Computed values

Calculations on Sr3CaS4 [Cmmm, No. 65] with r2SCAN + SOC yield a valence split off energy of 0.10 eV, a valence spin splitting of 0.00 meV, a valence spin splitting coefficient α of 0.00 eV Å, a conduction spin splitting of 0.00 meV and a conduction spin splitting coefficient α of 0.00 eV Å.
Calculations on K2HfTeO6 [Fm-3m] with r2SCAN + SOC yield a valence split off energy of 0.019 eV, a valence spin splitting of 0.00 meV, a valence spin splitting coefficient α of 0.00 eV Å, a conduction spin splitting of 0.00 meV and a conduction spin splitting coefficient α of 0.00 eV Å.
With r2SCAN + SOC, we obtain for CuAl5Te8 [C2] a valence split off energy of 0.41 eV, a valence spin splitting of 0.00 meV, a valence spin splitting coefficient α of 0.10 eV Å, a conduction spin splitting of 0.00 meV and a conduction spin splitting coefficient α of 0.24 eV Å.
With r2SCAN + SOC, we obtain for CsAgCdTe2 [I-4m2, No. 119] a valence split off energy of 0.68 eV, a valence spin splitting of 0.00 meV, a valence spin splitting coefficient α of 0.06 eV Å, a conduction spin splitting of 0.00 meV and a conduction spin splitting coefficient α of 0.18 eV Å.
Calculations on Li4CaAs2 [R-3m] with r2SCAN + SOC yield a valence split off energy of 0.26 eV, a valence spin splitting of 0.00 meV, a valence spin splitting coefficient α of 0.00 eV Å, a conduction spin splitting of 0.00 meV and a conduction spin splitting coefficient α of 0.00 eV Å.
Calculations on RaSrInSbO6 [F-43m] with r2SCAN + SOC yield a valence split off energy of 0.018 eV, a valence spin splitting of 0.00 meV and a conduction spin splitting of 0.00 meV.
Calculations on K2BrCl [R-3m, No. 166] with r2SCAN + SOC yield a valence split off energy of 0.41 eV, a valence spin splitting of 0.00 meV, a valence spin splitting coefficient α of 0.00 eV Å, a conduction spin splitting of 0.00 meV and a conduction spin splitting coefficient α of 0.00 eV Å.
With r2SCAN + SOC, we obtain for CdZnTe2 [P-4m2, No. 115] a valence split off energy of 0.84 eV, a valence spin splitting of 0.00 meV and a conduction spin splitting of 0.00 meV.
Calculations on ZnGaAlTe3Se [P1] with r2SCAN + SOC yield a valence split off energy of 0.73 eV, a valence spin splitting of 0.00 meV, a valence spin splitting coefficient α of 0.20 eV Å, a conduction spin splitting of 8 meV and a conduction spin splitting coefficient α of 0.21 eV Å.